First-principles data

## Ba3CaTi4O12 (#99)
DFT (r2SCAN) results
density: 5.47 g/cm³
cohesive energy: 6.45 eV/atom

## Cu3VTe4 (#42)
DFT (r2SCAN) results
net moment: 0.0 μB/atom

## RbBaAlF6 (#156)
DFT (r2SCAN) results
density: 4.75 g/cm³
cohesive energy: 5.15 eV/atom

## griceite (LiF)
DFT-PBEsol results
lattice constant a: 3.998 Å
density: 2.695 g/cm³
mean distance to the nearest neighbour: 1.999 Å
shortest distance from Li to its first shell of neighbours: 1.999 Å
longest distance from Li to its first shell of neighbours: 1.999 Å
lab value: a = 4.017 Å, density = 2.64 g/cm³ (NaCl type)

## LiMgPtSn (#216)
r2SCAN+rVV10 results
energy of formation: -0.7 eV/atom

## Sr3BP3 (#176)
DFT (r2SCAN) results
energy of formation: -1.0 eV/atom

## ScInN2 (R-3m)
DFT-PBEsol results
lowest optical phonon at the zone centre (negative if imaginary): 133.2 cm⁻¹
mean electronic relative permittivity: 9.109

## ThCo3Cu2 (#191), double counting: fixed, kelvin: 600
PBEsol+DMFT at 600 K with a fixed double counting results
magnetic ions' share of the states at the poorer edge of the gap by DMFT, taken as 0 if there is no gap or a wide band sets it: 0.0 %